DFT results

| Compound | Space group | Theory | Result |
|---|---|---|---|
| tetragonal Ga₄NSbPAs | I4̄, tetragonal | DFT-r2SCAN | volume of the unit cell 319.1 Å³; number of atoms in the cell 16 |
| BeCd3Te4 | Amm2 | PET-OMat-S (machine-learned potential) | volume of the conventional unit cell (Z = 2) 521.4 Å³ |